{"compound": "orthorhombic WTa2", "space_group": "#69", "method": "DFT-LDA", "volume of the conventional unit cell (Z = 4) [Å³]": 197.3, "volume per atom [Å³]": 16.45}
{"compound": "orthorhombic FeTbSi", "space_group": "#62", "method": "r2SCAN meta-GGA", "volume of the conventional unit cell [Å³]": 216.4, "number of formula units Z": 4}
{"compound": "Ba6Au3SbAs2", "space_group": "Immm", "method": "PET-OMat-S (machine-learned potential)", "conventional cell volume [Å³]": 812.4, "number of formula units Z": 2, "volume per atom [Å³]": 33.85}
{"compound": "tetragonal Zn3As2", "space_group": "#113", "method": "r2SCAN meta-GGA", "cell volume [Å³]": 193.7, "number of formula units Z": 2, "volume per atom [Å³]": 19.37}
{"compound": "trigonal ordered Hf0.8Ti0.2S0.2Se1.8", "space_group": "#156", "method": "HSE06+D3(BJ)", "unit-cell volume [Å³]": 341.5, "number of atoms in the cell": 15}
{"compound": "monoclinic C2H6Cd", "space_group": "#14", "method": "r2SCAN+D3(BJ)", "conventional cell volume (18 atoms) [Å³]": 182.7}
{"compound": "trigonal AlNi4Hf2Mg", "space_group": "#162", "method": "PET-OMat-S (machine-learned potential)", "cell volume (Z = 3) [Å³]": 355.5, "volume per atom [Å³]": 14.81}
{"compound": "Ga3AlSb4", "space_group": "Amm2", "method": "r2SCAN meta-GGA", "unit-cell volume [Å³]": 464.8, "number of formula units Z": 2, "volume per atom [Å³]": 29.05}
{"compound": "hexagonal Sn3Zr5P", "space_group": "#193", "method": "r2SCAN meta-GGA", "volume of the conventional unit cell [Å³]": 381.2, "number of formula units Z": 2, "volume per atom [Å³]": 21.18}
{"compound": "trigonal Hg2STe", "space_group": "#156", "method": "revPBE+D3", "unit-cell volume [Å³]": 119.8, "number of formula units Z": 1}
{"compound": "rhombohedral Ge2SeTe", "space_group": "#166", "method": "DFT (PBE)", "cell volume (hexagonal axes) [Å³]": 298.3, "number of formula units Z": 3, "volume per atom [Å³]": 24.85}
{"compound": "RbAuNpTe3", "space_group": "Cmcm", "method": "r2SCAN+rVV10", "unit-cell volume [Å³]": 796.6, "number of formula units Z": 4}
{"compound": "LaCoBN", "space_group": "P4/nmm", "method": "r2SCAN meta-GGA", "unit cell volume [Å³]": 102.1, "number of formula units Z": 2}
{"compound": "monoclinic ordered YIn0.5Al0.5N2", "space_group": "#12", "method": "r2SCAN meta-GGA", "volume of the unit cell [Å³]": 200.5, "number of atoms in the cell": 16}
{"compound": "tetragonal Nb5Si3", "space_group": "#140", "method": "revPBE", "unit cell volume [Å³]": 525.1, "number of formula units Z": 4}
{"compound": "hexagonal SnC", "space_group": "#186", "method": "MACE-MPA-0 (machine-learned potential)", "volume of the unit cell [Å³]": 193.8, "number of atoms in the cell": 12}
{"compound": "trigonal ordered K1.5Li0.5MoO4", "space_group": "#164", "method": "r2SCAN meta-GGA", "volume of the unit cell (14 atoms) [Å³]": 222.5, "volume per atom [Å³]": 15.89}
{"compound": "V2WIn", "space_group": "P4/mmm", "method": "r2SCAN meta-GGA", "conventional cell volume [Å³]": 63.38, "number of formula units Z": 1}
{"compound": "orthorhombic LaSO", "space_group": "#64", "method": "SevenNet-l3i5 (machine-learned potential)", "unit cell volume [Å³]": 471.7, "number of formula units Z": 8}
{"compound": "tetragonal VTlK2Se4", "space_group": "#121", "method": "r2SCAN+rVV10", "volume of the conventional unit cell (16 atoms) [Å³]": 471.7}
{"compound": "tetragonal Pd5Se4", "space_group": "#87", "method": "r2SCAN meta-GGA", "unit cell volume (18 atoms) [Å³]": 335.7}
{"compound": "In2Ga2SnO8", "space_group": "C2/m", "method": "MACE-MPA-0 (machine-learned potential)", "remark": "doubtful: it relaxed to a cell whose proportions differ from the given one's by over 8%", "volume of the conventional unit cell (Z = 2) [Å³]": 342.3, "volume per atom [Å³]": 13.16}
{"compound": "CuAg", "space_group": "P4/nmm", "method": "rev-vdW-DF2", "unit cell volume [Å³]": 57.95, "number of atoms in the cell": 4}
{"compound": "monoclinic NpInRb2Cl6", "space_group": "#14", "method": "r2SCAN+U", "cell volume [Å³]": 691.6, "number of formula units Z": 2}